First-principles data

HISS gives the (100) facet of Cs2SbOF5 (I4mm, tetragonal) (9.5 Å film) a calculated smallest direct gap of 5.961 eV.